Computed values

r²SCAN+D4 gives Se2Br [Cm] a computed electronic band gap of 1.86 eV.
HSE06 predicts that CuTlSe2 [I-42d] has a computed electronic band gap of 0.00 eV.
r²SCAN gives a 2D sheet of WPBr a computed electronic band gap of 0.45 eV.
an optimally tuned hybrid with spin-orbit coupling gives RbLi4F5 [I41/amd] a computed electronic band gap of 13.11 eV.